Crystal & Symmetry & Case & Method & Remark & Result \\
\hline
K3BeZr6Cl15 & C2/c & - & r2SCAN + spin-orbit coupling & - & spin-splitting energy ΔE (VB) 0.00 meV; linear spin-splitting coefficient for holes 0.00 eV Å; energy separation of the spin-split conduction bands 0.00 meV; conduction-band spin-splitting coefficient α 0.00 eV Å \\
Ru2Al3 & I4/mmm & - & DFT (r2SCAN) & - & net magnetization 0.00 μB/atom \\
Pu$_{3}$O$_{4}$Te & P4/mmm & - & DFT (r2SCAN) & - & volume per atom 17.6 A^3/atom \\
La$_{5}$O$_{10}$Se$_{2}$Br$_{3}$ & C2/m & - & DFT (r2SCAN) & - & NN Se–O separation 1.68 Å; NN La–O separation 2.37 Å; NN La–Br separation 3.17 Å \\
CuSrBaO$_{3}$ & Pmmm & superlattice, 1/1 stacking & DFT (r2SCAN) & - & avg. distance from Sr to its 7 NNs 2.673 Å \\
δ-NbN(100)/monoclinic HgCdO$_{2}$(010) interface & - & - & r2SCAN+rVV10 & - & minimum atom–atom distance between film and substrate 1.73 Å; interface dipole barrier -1.05 eV \\
AuZr & P4/nmm & - & DFT (r2SCAN) & - & DOS at the Fermi level 0.52 per eV per atom \\
AlScO$_{3}$ & R32 & - & DD-PBE0 & - & computed band-gap energy 7.24 eV \\
Cu2TaSe4 & P-42m & - & r2SCAN+rVV10 & - & incompressibility 26 GPa \\
Pt5GaAl2 & Pbam & - & DFT (r2SCAN) & - & electron occupation of the 5d subshell per platinum atom 9.0; mean energy of the filled platinum 5d states measured from the Fermi level -4.14 eV; electron occupation of the 4s subshell per gallium atom 1.1; mean energy of the filled gallium 4s states measured from the Fermi level -8.48 eV; electron occupation of the 4p subshell per gallium atom 2.3; mean energy of the filled gallium 4p states measured from the Fermi level -5.15 eV \\
IrNiF$_{6}$ & R$\bar{3}$ & T = 600 K & r2SCAN+U & - & median MFP of heat-carrying phonons 14 nm; median speed of heat-carrying phonons 2.8 km/s; median τ of heat-carrying phonons 5.0 ps \\
AuBa & Pnma & - & HSE12s & - & density of states within about 0.4 eV of the Fermi energy 0.580 states/eV per atom \\
Sc2N & P-3m1 & - & RPA@r2SCAN & - & formation energy from the elements -1.30 eV atom⁻¹ \\
Au$_{3}$PdBa$_{2}$Ge$_{4}$ & P$\bar{4}$m2 & - & DFT (r2SCAN) & - & volumetric mass density 9.37 g/cm³ \\
Ga$_{3}$Pt$_{2}$RhSc$_{3}$ & P$\bar{6}$2m & - & DFT (r2SCAN) & - & real dielectric function ε$_{1}$(633 nm) 7.2; imaginary permittivity ε″ at 633 nm 17 \\
IrRuMnNb & F$\bar{4}$3m & - & DFT (r2SCAN) & - & DOS at the Fermi level 0.16 per eV per atom \\
IrMgB$_{4}$ & Pbam & Mössbauer hyperfine parameters of 193Ir & DFT (r2SCAN) & - & Ir Mössbauer isomer shift with respect to iridium metal 0.16 mm/s \\
Ga$_{2}$MgBr$_{2}$Cl$_{6}$ & P$\bar{3}$ & - & r2SCAN+rVV10 & - & hull distance 39 meV atom⁻¹; energy of cohesion 3.17 eV atom⁻¹; volumetric mass density 2.57 g/cm³ \\
Pt$_{6}$PdSc & P4/mmm & - & DFT (r2SCAN) & - & formation energy from the elements -0.58 eV atom⁻¹ \\
SnScKBr$_{6}$ & P$\bar{3}$1c & - & r2SCAN+rVV10 & - & hull distance 29 meV atom⁻¹; energy of cohesion 3.52 eV atom⁻¹; volumetric mass density 3.66 g/cm³; SOC-corrected formation energy -1.567 eV atom⁻¹ \\
ZnCd2HgSe4 & Cm & - & GAM & - & volume per atom 30.1 A^3/atom \\
Co$_{7}$Mn$_{2}$Y$_{3}$ & R$\bar{3}$m & - & DFT (r2SCAN) & metallic, and in good metals electrons carry most of the heat & K/G 3.25; longitudinal acoustic velocity 4.81 km/s; transverse wave speed c$_{T}$ 2.25 km/s; average sound velocity 2.53 km/s; T$_{Debye}$ 304 K; κ$_{min}$ 0.84 W m⁻¹ K⁻¹ \\
Y12Co5Al & Immm & - & DFT (r2SCAN) & metallic, and in good metals electrons carry most of the heat & K/G 1.77; longitudinal acoustic velocity 4.33 km/s; transverse wave speed c$_{T}$ 2.46 km/s; average sound velocity 2.73 km/s; T$_{Debye}$ 280 K; κ$_{min}$ 0.61 W m⁻¹ K⁻¹ \\
FeAlO4 & I41md & - & DFT (PBEsol) & not the ground state & incompressibility 225 GPa \\
CrGaPt$_{2}$O$_{8}$ & Cmmm & - & DFT (r2SCAN) & - & electric field gradient V$_{zz}$ at Ga 3.22 ×10²¹ V/m²; asymmetry parameter η of the Ga EFG tensor 0.61; magnitude of C$_{Q}$(Ga) 13.3 MHz; highest pure quadrupole resonance frequency of gallium 7.05 MHz; electric field gradient V$_{zz}$ at Cr -6.64 ×10²¹ V/m²; asymmetry parameter η of the Cr EFG tensor 0.75 \\
Ti$_{3}$S$_{5}$Se & R3 & - & TPSS & doubtful: it includes the strain energy of another functional's geometry & formation energy from the elements -1.30 eV atom⁻¹ \\
gamma-GaSe & R3m & free holes & r2SCAN + spin-orbit coupling & - & maximum S²σ/τ at 300 K 5.3 ×10¹⁰ W/(m K² s); maximum S²σ/τ at 600 K 13 ×10¹⁰ W/(m K² s); maximum S²σ/τ at 900 K 23 ×10¹⁰ W/(m K² s) \\
Pb$_{2}$YSbO$_{6}$ & C2/m & shear strain of +3% between the [001] and [010] directions & MACE-MPA-0 (machine-learned potential) & - & softest optical mode frequency at q = 0 (negative if unstable) -38.66 1/cm \\
CaMnSi & P4/nmm & - & Boltzmann equation in the hybrid HSE06 & - & proportion of lattice thermal conductivity due to interband phonon tunnelling at 300 K (Boltzmann transport, HSE06) 1.42 %; HSE06 average phonon linewidth-to-frequency ratio at 300 K 1.0 % \\
Mg$_{6}$ScCa$_{5}$ & Immm & - & DFT (r2SCAN) & - & real dielectric function ε$_{1}$(633 nm) -7.2; imaginary permittivity ε″ at 633 nm 10 \\
interface between ErZn$_{12}$ and gallium nitride (10$\bar{1}$0) & - & - & r2SCAN with HSE06 band edges & this method failed its lab check; 4f levels left out & n-type SBH 1.20 eV; p-type SBH 1.95 eV \\
Ni$_{3}$PtO$_{8}$B$_{2}$ & C2/m & T = 600 K & r2SCAN+U & - & median group velocity of heat-carrying phonons along the direction of highest thermal conductivity 2.5 km/s; median heat-carrier lifetime in the most thermally conductive direction 6.4 ps \\